Computed values

Crystal & Space group & Functional & Result \\
\hline
Mg$_2$Ga$_2$Sn & P4/mbm & r2SCAN & Drude plasma energy ħΩ_p 7.89 eV; v$_F$,rms 11.9 ×10⁵ m/s; figure of merit ρ$_{0λ}$ 9.86 ×10⁻¹⁶ Ω m²; min. plasma freq. 7.46 eV; ω$_p$,max 8.69 eV; ρλ product along the best axis 8.57 ×10⁻¹⁶ Ω m² \\
NbNi$_6$Zn & P4/mmm & r2SCAN & Drude plasma energy ħΩ_p 2.66 eV; v$_F$,rms 2.40 ×10⁵ m/s; figure of merit ρ$_{0λ}$ 21.7 ×10⁻¹⁶ Ω m²; min. plasma freq. 2.19 eV; ω$_p$,max 2.87 eV; ρλ product along the best axis 20.2 ×10⁻¹⁶ Ω m² \\
Ca2Rh5InB2 & P4/mbm & r2SCAN & Drude plasma energy ħΩ_p 3.47 eV; v$_F$,rms 4.55 ×10⁵ m/s; figure of merit ρ$_{0λ}$ 20.6 ×10⁻¹⁶ Ω m²; min. plasma freq. 3.19 eV; ω$_p$,max 3.97 eV; ρλ product along the best axis 15.4 ×10⁻¹⁶ Ω m² \\
SnBiAs2 & R3m & r2SCAN+rVV10 & Drude plasma energy ħΩ_p 4.86 eV; v$_F$,rms 6.97 ×10⁵ m/s; figure of merit ρ$_{0λ}$ 15.3 ×10⁻¹⁶ Ω m²; min. plasma freq. 4.28 eV; ω$_p$,max 5.86 eV; ρλ product along the best axis 10.5 ×10⁻¹⁶ Ω m² \\
Ni$_8$Pt$_2$Sb & C2/m & r2SCAN & Drude plasma energy ħΩ_p 3.96 eV; v$_F$,rms 2.44 ×10⁵ m/s; figure of merit ρ$_{0λ}$ 10.8 ×10⁻¹⁶ Ω m²; min. plasma freq. 3.81 eV; ω$_p$,max 4.13 eV; ρλ product along the best axis 9.27 ×10⁻¹⁶ Ω m² \\
Sc$_4$CoGa$_{12}$ & Im$\bar{3}$m & r2SCAN & Drude plasma energy ħΩ_p 3.74 eV; v$_F$,rms 6.11 ×10⁵ m/s; figure of merit ρ$_{0λ}$ 22.5 ×10⁻¹⁶ Ω m² \\
SrLa$_3$Rh & P6$_3$/mmc & r2SCAN & Drude plasma energy ħΩ_p 2.25 eV; v$_F$,rms 2.64 ×10⁵ m/s; figure of merit ρ$_{0λ}$ 30.0 ×10⁻¹⁶ Ω m²; min. plasma freq. 1.95 eV; ω$_p$,max 2.75 eV; ρλ product along the best axis 20.6 ×10⁻¹⁶ Ω m² \\
Sr$_4$Au$_5$Ge$_2$ & P2/m & r2SCAN & Drude plasma energy ħΩ_p 3.26 eV; v$_F$,rms 5.13 ×10⁵ m/s; figure of merit ρ$_{0λ}$ 25.6 ×10⁻¹⁶ Ω m²; min. plasma freq. 2.43 eV; ω$_p$,max 4.01 eV; ρλ product along the best axis 18.5 ×10⁻¹⁶ Ω m² \\
TiV2B2 & P4/mbm & r2SCAN & Drude plasma energy ħΩ_p 4.57 eV; v$_F$,rms 3.55 ×10⁵ m/s; figure of merit ρ$_{0λ}$ 8.72 ×10⁻¹⁶ Ω m²; min. plasma freq. 4.10 eV; ω$_p$,max 5.39 eV; ρλ product along the best axis 6.08 ×10⁻¹⁶ Ω m² \\
Li8AuCd3 & Cm & r2SCAN & Drude plasma energy ħΩ_p 5.71 eV; v$_F$,rms 8.01 ×10⁵ m/s; figure of merit ρ$_{0λ}$ 12.9 ×10⁻¹⁶ Ω m²; min. plasma freq. 5.30 eV; ω$_p$,max 6.28 eV; ρλ product along the best axis 11.1 ×10⁻¹⁶ Ω m² \\
Sc$_4$Ru$_5$In & P4/mmm & r2SCAN & Drude plasma energy ħΩ_p 5.66 eV; v$_F$,rms 4.82 ×10⁵ m/s; figure of merit ρ$_{0λ}$ 8.99 ×10⁻¹⁶ Ω m²; min. plasma freq. 3.75 eV; ω$_p$,max 6.40 eV; ρλ product along the best axis 7.30 ×10⁻¹⁶ Ω m² \\
InRh4Te8 & F-43m & r2SCAN+rVV10 & Drude plasma energy ħΩ_p 1.49 eV; v$_F$,rms 2.15 ×10⁵ m/s; figure of merit ρ$_{0λ}$ 50.0 ×10⁻¹⁶ Ω m² \\
ZrPd$_7$As$_2$ & I4/mmm & r2SCAN & Drude plasma energy ħΩ_p 3.66 eV; v$_F$,rms 4.44 ×10⁵ m/s; figure of merit ρ$_{0λ}$ 17.3 ×10⁻¹⁶ Ω m²; min. plasma freq. 2.89 eV; ω$_p$,max 3.98 eV; ρλ product along the best axis 14.2 ×10⁻¹⁶ Ω m² \\
LaPt$_5$Ga$_2$ & Immm & r2SCAN & Drude plasma energy ħΩ_p 4.15 eV; v$_F$,rms 5.26 ×10⁵ m/s; figure of merit ρ$_{0λ}$ 16.1 ×10⁻¹⁶ Ω m²; min. plasma freq. 3.11 eV; ω$_p$,max 4.65 eV; ρλ product along the best axis 13.2 ×10⁻¹⁶ Ω m² \\
La$_2$NiIr$_3$ & R$\bar{3}$m & r2SCAN & Drude plasma energy ħΩ_p 3.36 eV; v$_F$,rms 3.78 ×10⁵ m/s; figure of merit ρ$_{0λ}$ 17.3 ×10⁻¹⁶ Ω m²; min. plasma freq. 3.33 eV; ω$_p$,max 3.37 eV; ρλ product along the best axis 16.8 ×10⁻¹⁶ Ω m² \\
YRuIrP$_2$ & I$\bar{4}$m2 & r2SCAN & Drude plasma energy ħΩ_p 4.52 eV; v$_F$,rms 6.15 ×10⁵ m/s; figure of merit ρ$_{0λ}$ 15.4 ×10⁻¹⁶ Ω m²; min. plasma freq. 3.89 eV; ω$_p$,max 5.58 eV; ρλ product along the best axis 11.1 ×10⁻¹⁶ Ω m² \\
Y6Si2AsTe3 & C2/m & r2SCAN+rVV10 & Drude plasma energy ħΩ_p 2.95 eV; v$_F$,rms 6.69 ×10⁵ m/s; figure of merit ρ$_{0λ}$ 38.9 ×10⁻¹⁶ Ω m²; min. plasma freq. 2.46 eV; ω$_p$,max 3.30 eV; ρλ product along the best axis 32.4 ×10⁻¹⁶ Ω m² \\
Sn$_3$SbTe$_2$ & Immm & r2SCAN+rVV10 & Drude plasma energy ħΩ_p 5.08 eV; v$_F$,rms 8.87 ×10⁵ m/s; figure of merit ρ$_{0λ}$ 18.6 ×10⁻¹⁶ Ω m²; min. plasma freq. 4.44 eV; ω$_p$,max 6.13 eV; ρλ product along the best axis 14.1 ×10⁻¹⁶ Ω m² \\
RuRh$_2$Al$_3$ & P4/mmm & r2SCAN & Drude plasma energy ħΩ_p 4.95 eV; v$_F$,rms 6.75 ×10⁵ m/s; figure of merit ρ$_{0λ}$ 15.5 ×10⁻¹⁶ Ω m²; min. plasma freq. 4.51 eV; ω$_p$,max 5.15 eV; ρλ product along the best axis 14.1 ×10⁻¹⁶ Ω m² \\
Ta$_2$CrMn$_8$Al & Cm & r2SCAN & Drude plasma energy ħΩ_p 1.16 eV; v$_F$,rms 1.09 ×10⁵ m/s; figure of merit ρ$_{0λ}$ 44.8 ×10⁻¹⁶ Ω m²; min. plasma freq. 0.81 eV; ω$_p$,max 1.45 eV; ρλ product along the best axis 30.4 ×10⁻¹⁶ Ω m² \\
ScPdPt & Cmcm & r2SCAN & Drude plasma energy ħΩ_p 4.92 eV; v$_F$,rms 6.41 ×10⁵ m/s; figure of merit ρ$_{0λ}$ 13.8 ×10⁻¹⁶ Ω m²; min. plasma freq. 4.48 eV; ω$_p$,max 5.37 eV; ρλ product along the best axis 11.3 ×10⁻¹⁶ Ω m² \\
AuSb & Cmcm & r2SCAN+rVV10 & Drude plasma energy ħΩ_p 6.72 eV; v$_F$,rms 9.96 ×10⁵ m/s; figure of merit ρ$_{0λ}$ 11.5 ×10⁻¹⁶ Ω m²; min. plasma freq. 4.26 eV; ω$_p$,max 8.45 eV; ρλ product along the best axis 8.08 ×10⁻¹⁶ Ω m² \\
Ca$_{13}$Mg$_2$ & P$\bar{1}$ & r2SCAN & Drude plasma energy ħΩ_p 3.16 eV; v$_F$,rms 3.70 ×10⁵ m/s; figure of merit ρ$_{0λ}$ 19.8 ×10⁻¹⁶ Ω m²; min. plasma freq. 2.90 eV; ω$_p$,max 3.53 eV; ρλ product along the best axis 16.1 ×10⁻¹⁶ Ω m² \\
ordered SrIn$_{0.25}$Ga$_{0.75}$ & Pmm2 & r2SCAN & Drude plasma energy ħΩ_p 2.75 eV; v$_F$,rms 3.66 ×10⁵ m/s; figure of merit ρ$_{0λ}$ 25.4 ×10⁻¹⁶ Ω m²; min. plasma freq. 1.18 eV; ω$_p$,max 3.57 eV; ρλ product along the best axis 15.9 ×10⁻¹⁶ Ω m² \\